DFT results

formula & space group & functional & magnetic moment per atom [Bohr magnetons per atom] \\
\hline
PbHfF6 & Fm-3m & r²SCAN & 0.00 \\